DFT results

Calculations on Hf4S7Te (Pm, #6) with vdW-DF3-opt1 yield a cell volume of 275.2 Å³ and a number of formula units Z of 1.
Calculations on SnS2 (tin disulfide) (R-3m, #166) with r2SCAN+D3(BJ) yield a cell volume (hexagonal axes, Z = 9) of 621.7 Å³.
Calculations on Ca2RhN2 (I4/mmm) with r2SCAN yield a cell volume (Z = 2) of 158.0 Å³.
Calculations on CoNiBr4 (C2/m, #12) with LDA yield a cell volume (12 atoms) of 254.3 Å³ and a volume per atom of 21.19 Å³.
With HSE06, we obtain for Tl2Ti4(NO4)(PO4)5 (C2, #5) a cell volume (Z = 2) of 920.2 Å³ and a volume per atom of 12.78 Å³.
With r2SCAN, we obtain for MgCd2HgSSe3 (Pm, #6) a cell volume of 219.6 Å³ and a number of formula units Z of 1.
Calculations on Sr2Sc4S5O3 (Amm2, #38) with r2SCAN yield a cell volume (Z = 2) of 514.8 Å³.
With Hartree-Fock, we obtain for Ga2SeS2 (Cm, #8) a cell volume of 561.1 Å³ and a number of atoms in the cell of 20.
With r2SCAN, we obtain for Sc3Pt2Sn3 (P-62m, #189) a cell volume of 163.1 Å³ and a number of atoms in the cell of 8.
With SevenNet-l3i5+D3(BJ) (machine-learned potential), we obtain for CIN (Pmmn, #59) (remark: doubtful: it relaxed to a cell whose proportions differ from the given one's by over 8%) a cell volume (6 atoms) of 156.0 Å³.
With PET-OMat-S (machine-learned potential), we obtain for YAlN2 (P-3m1) a cell volume of 138.7 Å³, a number of atoms in the cell of 12 and a volume per atom of 11.56 Å³.
With MACE-MPA-0+D3(BJ) (machine-learned potential), we obtain for YScAlN3 (Imm2, #44) a cell volume (Z = 2) of 137.0 Å³ and a volume per atom of 11.42 Å³.
Calculations on SiTe2 (silicon ditelluride) (P21/c, #14) with HSE06+D3 yield a cell volume (12 atoms) of 368.4 Å³ and a volume per atom of 30.70 Å³.
With PBE, we obtain for VCoGe (P63/mmc, #194) a cell volume of 75.78 Å³ and a number of atoms in the cell of 6.
Calculations on YBi2O4At (P4/mmm, #123) with r2SCAN yield a cell volume (Z = 1) of 151.6 Å³.
Calculations on NbNi6Cd (P4/mmm, #123) with HSE06 yield a cell volume of 97.80 Å³ and a number of formula units Z of 1.